Computed values

Q: What does PBEsol give for cubic TaAuCuZn (#216)?
A: The elastic constant C44 is 65.70 GPa, the Drude plasma energy (mean over directions) is 4.658 eV, the resistivity times mean free path, ρλ (mean over directions) is 12.48 10⁻¹⁶ Ω m² and the Poisson's ratio (Hill average) is 0.442.